r2SCAN meta-GGA run on γ0-MgLi2SiO4 finished: one-dimensional r.m.s. amplitude of vibration of lithium atoms at 298 K = 0.105 angstrom, one-dimensional r.m.s. amplitude of vibration of magnesium atoms at 298 K = 0.080 angstrom, one-dimensional r.m.s. amplitude of vibration of silicon atoms at 298 K = 0.066 angstrom, one-dimensional r.m.s. amplitude of vibration of oxygen atoms at 298 K = 0.083 angstrom
r2SCAN+rVV10 run on SnS in P212121 finished: one-dimensional r.m.s. amplitude of vibration of tin atoms at 298 K = 0.134 angstrom, one-dimensional r.m.s. amplitude of vibration of sulfur atoms at 298 K = 0.128 angstrom
r2SCAN+rVV10 run on ThSrBr6 in Pmma finished: one-dimensional r.m.s. amplitude of vibration of strontium atoms at 298 K = 0.123 angstrom, one-dimensional r.m.s. amplitude of vibration of thorium atoms at 298 K = 0.117 angstrom, one-dimensional r.m.s. amplitude of vibration of bromine atoms at 298 K = 0.125 angstrom
r2SCAN+rVV10 run on wurtzite MgSe in P63mc finished: one-dimensional r.m.s. amplitude of vibration of magnesium atoms at 298 K = 0.125 angstrom, one-dimensional r.m.s. amplitude of vibration of selenium atoms at 298 K = 0.116 angstrom